Computed values

β-Sr2SiO4 [P21/c], Li on Sr's site, site 4e at 0.31 0.16 0.08
functional: r²SCAN with HSE06 band edges
remark: further charges may be stable
emission width at 300 K (electron capture at charge 0): 0.78 eV

LiBeN [P2₁/c, No. 14], Co replacing Li (CoLi)
functional: r²SCAN with HSE06 band edges
emission width at 300 K (hole capture at charge 0): 0.60 eV

Ca₂SnO₄ (calcium orthostannate) [Pbam, No. 55], N replacing O (NO), site 4g at 0.23 0.05 0
functional: HSE06
emission width at 300 K (hole capture at charge -1): 0.66 eV

ZrF₄ (zirconium fluoride) [P2₁/c, No. 14], Nb replacing Zr (NbZr)
functional: r²SCAN with HSE06 band edges
emission width at 300 K (hole capture at charge 0): 0.77 eV

Sr₂YAlTe₅ [Cmc2₁, No. 36], Sr monovacancy (VSr), site 4a at 0 0.12 0
functional: r²SCAN+rVV10 with HSE06 band edges
remark: further charges may be stable
emission width at 300 K (electron capture at charge -1): 0.33 eV

Ca2BiGaO6 [P21/c], Ca vacancy
functional: r²SCAN with HSE06 band edges
emission width at 300 K (electron capture at charge -1): 0.50 eV

α-pentalithium aluminate, Li monovacancy (VLi), site 8c at 0.14 0.1 0.39
functional: r²SCAN with HSE06 band edges
remark: further charges may be stable
emission width at 300 K (electron capture at charge 0): 0.76 eV

Ga₇AlSb₈ [F4̄3m, No. 216], antisite Sb on the Al sublattice (SbAl)
functional: HSE06
remark: further charges may be stable
emission width at 300 K (hole capture at charge +1): 0.18 eV